First-principles data

| compound | space group | method | offset of the lowest direct bandgap above the fundamental bandgap (HSE06 hybrid functional with spin–orbit interaction) [eV] | HSE06 energy gap without minus with spin-orbit interaction [eV] |
|---|---|---|---|---|
| trigonal InSiTe3 | P-31m, trigonal | HSE06 with spin-orbit coupling | 0.38 | 0.15 |